[r2SCAN] LiMg6V6O13 (R-3): total spin moment = 0.00 μB/formula unit
[PBEsol] Ta2VFe3 (R-3m) (remark: other calculations of this phase find no net moment): net magnetic moment = 2.10 μB/formula unit
[LDA] CePtSi2 (Cmcm): magnetic moment per formula unit = 0.18 μB
[PBEsol] HfFeS2 (P-31m) (remark: not the ground state): magnetic moment = 2.25 μB per formula unit
[SOGGA] Rh2Ni3 (Immm): net moment = 3.25 μB per formula unit
[r2SCAN+rVV10] TlNbOCl4 (C2): magnetic moment per formula unit = 0.00 μB
[r2SCAN] Ca2Y2Hf4N7 (P3m1): magnetic moment = 0.00 μB/formula unit
[PBEsol+SOC] Hf4Fe3Ir (P4/mmm) (remark: another spin order may be lower): magnetic moment = 0.83 μB per formula unit
[v2-sregTM] Mn2SnPb3 (Fmm2) (remark: another spin order may be lower): magnetic moment per formula unit = 5.85 μB
[r2SCAN] K6Na5Al3H18 (Cmmm): net moment per formula unit = 0.00 μB
[r2SCAN] ScAlN2 (P3m1): total spin moment = 0.00 μB/formula unit
[r2SCAN+rVV10] SnGeTe2 (R-3m): total spin moment per formula unit = 0.00 μB
[PBE+U] Bi2Cr2Mn2O9 (Pbam) (remark: another spin order may be lower): total spin moment = 14.00 μB per formula unit
[r2SCAN] Sc2OsZn (Fm-3m): magnetic moment = 0.00 μB per formula unit
[r2SCAN] Sr3Gd4O9 (R3): net moment = 0.00 μB/formula unit
[PBEsol+U+SOC] GdCoAl5 (P4/mmm) (remark: other calculations of this phase find no net moment): total spin moment per formula unit = 7.00 μB
[r2SCAN+U] MgMn4O4F6 (P1): total spin moment per formula unit = 0.00 μB
[r2SCAN+rVV10] Sr2HfS4 (I4/mmm): magnetic moment = 0.00 μB per formula unit
[r2SCAN] CsMnFeN2 (I-4m2): magnetic moment = 0.00 μB/formula unit
[r2SCAN+rVV10] CsRbUSe3 (C2/c): net moment = 0.00 μB per formula unit
[r2SCAN+rVV10] Li2MgSiSe4 (I-42m): total spin moment = 0.00 μB/formula unit
[r2SCAN] Cu2NiO2F (P-3m1) (remark: another spin order may be lower): net moment = 0.99 μB per formula unit
[r2SCAN] Cd2GeS4 (I-4): total magnetic moment = 0.00 μB/formula unit
[PBE] HfNb2MnP2 (Pmn21) (remark: another spin order may be lower): magnetic moment = 2.09 μB per formula unit